DFT results

Sn on Al's site in amorphous Zr2Al2O7 (mean over sites) was studied in DFT-HSE06 (remark: this method failed its lab check; a learned potential made the glass), where its U_eff = E(q+1) + E(q−1) − 2E(q) at q = 0 equals -0.78 eV.
Within r²SCAN+rVV10, MgHf(BO3)2 [R-3] is found to have a ΔEf of -3.13 eV per atom.
F on Te's site in Ba2YGaTe5 [Cmc21] (site 4a at 0 0.35 0.68) was studied in DFT-HSE06, where its donor level (0/+1) above Ev equals 1.06 eV and its donor level (0/+1) below Ec equals 0.02 eV.
Within DFT-HSE06, SrNiIrO6 [P312] is found to have a largest magnitude of the magnetisation integrated over one Ir-centred atomic sphere of 1.16 Bohr magnetons and a largest magnitude of the magnetisation integrated over one O-centred atomic sphere of 0.21 Bohr magnetons.
AgPt5 [C2/m] was studied in DFT-PBEsol, where its D(E) averaged from about 0.2 eV below to about 0.2 eV above EF equals 1.235 states/eV per atom, its G_VRH equals 72.10 GPa, its E_VRH equals 197.6 GPa, its Poisson's ratio (Voigt–Reuss–Hill average) equals 0.370, its longitudinal wave velocity of the polycrystalline aggregate equals 4.214 km/s and its polycrystalline transverse sound velocity equals 1.913 km/s.
Within DFT-r2SCAN, MoRhP2 [P63/mmc] is found to have a plasma energy of 4.36 eV, a root-mean-square Fermi velocity of 5.00 ×10⁵ m/s, a bulk resistivity × electron mean free path of 13.6 ×10⁻¹⁶ Ω m², an ωp,min of 4.11 eV, a highest plasma frequency ωp in any direction of 4.82 eV and a figure of merit ρλ along the optimal transport axis of 13.6 ×10⁻¹⁶ Ω m².
CaY2Pt [Cmcm] was studied in DFT-r2SCAN, where its partial DOS of Ca 3d states at EF per eV and Ca atom equals 0.47, its partial DOS of Y 4d states at EF per eV and Y atom equals 1.19 and its partial DOS of Pt 5d states at EF per eV and Pt atom equals 0.11.
Within DFT-r2SCAN, 121Sb Mössbauer spectroscopy of LaNiPdSb2 [P4/nmm] is found to have a mean IS (vs. InSb) of 0.77 mm/s.
Within rev-vdW-DF2, Sn3P2 [R-3m] is found to have a density of 5.77 g/cc, a decomposition energy ΔEd (compound minus competing phases) of 8 meV/atom and a N(EF) of 0.28 per eV per atom.
La4NiIr3 [Pmm2] was studied in DFT-r2SCAN, where its elastic modulus c44 equals 33.6 GPa, its elastic modulus c55 equals 19.0 GPa and its elastic modulus c66 equals 18.5 GPa.
Within DFT-r2SCAN, SrRu2Ga3 [Cmcm] is found to have a Ru quadrupolar coupling magnitude of 113 MHz and a highest pure quadrupole resonance frequency of ruthenium of 33.8 MHz.
Within DFT-r2SCAN, La3MnInS7 [P63] (temperature: 600 K) is found to have a lattice thermal conductivity κL of 0.80 W/mK, an isotope-pure lattice thermal conductivity (LTC) of 0.80 W/mK, a κ_lat (grain size 100 nm) of 0.69 W/mK, a lattice heat diffusivity of 0.47 mm²/s, a constant-volume heat capacity of 1.70 MJ/(m³ K) and a heat-capacity-weighted anharmonic linewidth-to-frequency ratio in percent of 6.9.
Within r²SCAN+rVV10, Sc3CoAl3Ge2 [P-62m] (+1% isotropic strain within the (10-10) plane) is found to have a D(E) averaged from about 0.2 eV below to about 0.2 eV above EF of 0.295 states/eV per atom, a strain energy per atom of 2.583 meV/atom and an average in-plane stress (σxx + σyy)/2 (tensile > 0) of 2.392 GPa.
KInH [R-3m] was studied in r²SCAN+rVV10, where its electric field gradient Vzz at K equals -0.45 ×10²¹ V/m², its asymmetry parameter of the electric field gradient at K equals 0.00, its K quadrupolar coupling magnitude equals 0.658 MHz, its highest pure quadrupole resonance frequency of potassium equals 0.329 MHz, its electric field gradient Vzz at In equals 9.37 ×10²¹ V/m² and its asymmetry parameter of the electric field gradient at In equals 0.00.
Y2CoNi3P4 [P-4m2] was studied in DFT-r2SCAN, where its electric field gradient Vzz at Y equals 0.60 ×10²¹ V/m², its asymmetry parameter of the electric field gradient at Y equals 0.75, its electric field gradient Vzz at Co equals -5.40 ×10²¹ V/m², its asymmetry parameter of the electric field gradient at Co equals 0.00, its Co quadrupolar coupling magnitude equals 54.9 MHz and its highest pure quadrupole resonance frequency of cobalt equals 11.8 MHz.
RaFeO3 [R3m] was studied in r²SCAN+U, where its ΔEf equals -2.13 eV per atom.